Calculated properties

Ta21.2Al7.8Zr2.2O68.9 glass by r2SCAN+rVV10 (remark: a learned potential made the glass) → electronic dielectric constant 3.90, ε(0) 16.4